Simulation summary

r2SCAN+rVV10 predicts that triclinic C14H13NO5 in #2 has a hole mass 18° off the a-axis of 6.9 m0, an effective mass of holes at an angle of 10° to [1−11] of 14 m0 and an effective mass of holes at an angle of 3° to [011] of 19 m0.